DFT results

alpha-Sn3Co by r2SCAN meta-GGA -> net magnetic moment 0.00 μB per formula unit
CuNi in Pm-3m by revPBE -> magnetic moment 0.22 μB/formula unit
NiO in R-3m by HSE06 hybrid DFT -> total magnetic moment per formula unit 0.00 μB
Li3PS4 in I-43m by r2SCAN+rVV10 -> total magnetic moment 0.00 μB/formula unit
NbLi5O4 in Pmmn by r2SCAN meta-GGA -> net moment per formula unit 0.00 μB
Pd3Co in Cmmm by HISS (remark: another spin order may be lower) -> total moment μ_tot 3.22 μB per formula unit
SnMg7ScY in P4/mmm by r2SCAN meta-GGA (remark: the magnetic order is undecided) -> net magnetic moment 0.00 μB/formula unit
RhFeMn4 in P4/mmm by r2SCAN meta-GGA (remark: the magnetic order is undecided) -> magnetic moment 2.28 μB/formula unit